Cl4Gd2S [C2/c] (T = 300 K) was studied in r²SCAN, where its phonon frequency below which 50% of the heat is carried for a grain size of 100 nm equals 42 1/cm and its phonon frequency below which 90% of the heat is carried for a grain size of 100 nm equals 141 1/cm.

BaCaO6Sn2 [Pmn2_1] was studied in r²SCAN (remark: without LO-TO splitting), where its highest optical phonon frequency at Γ equals 736 1/cm.

AsLaO3 [P2_1/m] was studied in G0W0 from r2SCAN, where its theoretical fundamental band gap from G₀W₀ equals 4.88 eV.

Within r2SCAN + spin-orbit coupling, holes in Ba2RuH6 [Fm-3m] (remark: The holes are so heavy that they may hop rather than move in bands, which the calculation assumes) is found to have a S (900 K, doping 1e+18 cm⁻³) of 892 μV/K, a S (900 K, doping 1e+19 cm⁻³) of 693 μV/K, a S (900 K, doping 1e+20 cm⁻³) of 495 μV/K and a S (900 K, doping 1e+21 cm⁻³) of 298 μV/K.